Computed values

* monoclinic Zn₂(O₂)F₄ (C2/m): r²SCAN+rVV10 (remark: without LO-TO splitting) highest zone-center phonon 1611 cm⁻¹